Calculated properties

Ge₇Pb₂Te₉ in P31m, No. 157; r²SCAN+rVV10; net magnetic moment: 0.00 μB per formula unit
Mo₁₅Se₁₉ in P6₃/m, No. 176; r²SCAN; net moment per formula unit: 0.00 μB